DFT results

tetragonal LaTiPt2Ga intermetallic (space group I-4m2, tetragonal) by PBEsol+DMFT => electronic heat capacity coefficient γ 9.560 mJ/(mol K²)